First-principles data

With r2SCAN+U, we obtain for CrP4O12 (C2/c) a spin polarization of the current of 100 %.
With r2SCAN+rVV10, we obtain for Eu2SnBr6 (R-3m) a spin polarization of the current of -24 %.
With r2SCAN+U, we obtain for KPu2Br8 (P-1) a spin polarization of the current of 100 %.
Calculations on Hg2TcF5 (C2/m) with r2SCAN+rVV10 yield a spin polarization of the current of 28 %.
Calculations on Fr2RaZn3F12 (R-3m) with r²SCAN yield a spin polarization of the current of -100 %.